First-principles data

Task: estimate the PBEsol+DMFT result for NbV3As4Te4 (space group C2).
Answer: electronic heat capacity coefficient 81.24 mJ/(mol K²)

Task: estimate the PBEsol+DMFT result for TiNiAs (space group Pnma).
Answer: electronic heat capacity coefficient 6.042 mJ/(mol K²)

As measured, Rh (fcc, Fm-3m) has a Sommerfeld coefficient of 4.7 mJ/(mol K²).
Task: estimate the PBEsol+DMFT result for elemental rhodium (Rh) (space group Im-3m).
Answer: electronic heat capacity coefficient 10.60 mJ/(mol K²)

Q: What does PBEsol+DMFT give for NbPt2 (space group Fmmm)?
A: The electronic heat capacity coefficient is 3.834 mJ/(mol K²).

Q: What does PBEsol+DMFT give for K2MgCoH6 (space group P-3m1) (at 7.5 GPa)?
A: The electronic heat capacity coefficient is 9.47 mJ/(mol K²).

Q: What does PBEsol+DMFT give for TiPd5Sb (space group P4/mmm)?
A: The electronic heat capacity coefficient is 7.420 mJ/(mol K²).

Task: estimate the PBEsol+DMFT result for Ni2AuSn4 (space group R-3m) (ε_biax = +3.6% in the (11-20) plane, all other strains zero).
Answer: electronic heat capacity coefficient 7.854 mJ/(mol K²)

Task: estimate the PBEsol+DMFT result for Sc2CoAg (space group P4/mmm) (at p = 1.5 GPa).
Answer: electronic heat capacity coefficient 11.484 mJ/(mol K²)

Task: estimate the PBEsol+DMFT result for Pt3Ni (space group Pmmm).
Answer: electronic heat capacity coefficient 22.280 mJ/(mol K²)

Q: What does PBEsol+DMFT give for LaCoGa3 (space group I4mm)?
A: The electronic heat capacity coefficient is 13.485 mJ/(mol K²).

Task: estimate the PBEsol+DMFT result for manganese aluminium boride MAB phase (Mn2AlB2) (-1% axial strain in the [001] direction).
Answer: electronic heat capacity coefficient 15.185 mJ/(mol K²)

Q: What does PBEsol+DMFT give for BaLaRu2Ge2 (space group P4mm)?
A: The electronic heat capacity coefficient is 8.754 mJ/(mol K²).

Q: What does PBEsol+DMFT give for TaCoTe2 (space group P21/c) (at p = 6 GPa)?
A: The electronic heat capacity coefficient is 7.080 mJ/(mol K²).

Task: estimate the PBEsol+DMFT result for CoNi3Se2S2 (space group Cmm2).
Answer: electronic heat capacity coefficient 25.448 mJ/(mol K²)

Task: estimate the PBEsol+DMFT result for Sr2Cu3O5 (space group Cmmm) (-1.6% axial strain in the [100] direction).
Answer: electronic heat capacity coefficient 9.75 mJ/(mol K²)

Task: estimate the PBEsol+DMFT result for the (11-20) facet of Sr2NiCuP2 (space group P-6m2) (4.0 Å thick film).
Answer: electronic heat capacity coefficient 12.036 mJ/(mol K²)